Sn2As2Te5 [P-3m1] by r²SCAN+rVV10 -> magnetic moment 0.00 μB per formula unit
Al2 S6 Ta1 Zn1 [P1, #1] by r²SCAN+rVV10 -> net magnetic moment 0.04 μB/formula unit
LiLa2IrO6 [P21/c] by r2SCAN meta-GGA -> magnetic moment 0.00 μB per formula unit
Bi3 La1 Te6 [P21/m, #11] by HSE06 hybrid DFT -> total spin moment 0.00 μB/formula unit
La1 Pt2 Ti1 [Fm-3m, #225] by DFT (PBE) (remark: not the ground state; doubtful) -> total magnetic moment 1.28 μB/formula unit
Br2 Mn1 [P-3m1, #164] by r²SCAN+rVV10 -> total magnetic moment per formula unit 0.00 μB
Ag1 Tb1 Te2 [P-421m, #113] by PBEsol+U (remark: not the ground state) -> total spin moment 6.0 μB per formula unit
La2 Sb1 Zn1 [Amm2, #38] by r²SCAN+rVV10 -> total magnetic moment 0.00 μB per formula unit
Ga1 La6 Lu1 [Fm-3m, #225] by DFT (PBEsol) -> magnetic moment per formula unit 0.00 μB
B1 Li1 S2 [Pna21, #33] by DFT (PBE) -> total magnetic moment 0.00 μB per formula unit
Au4Ni2Pd3Sb3 [P3m1] by vdW-DF (remark: another spin order may be lower) -> total magnetic moment 0.99 μB per formula unit
Li15Mn7SbO24 [C2] by r²SCAN+U (remark: the magnetic order is undecided) -> magnetic moment per formula unit 21.00 μB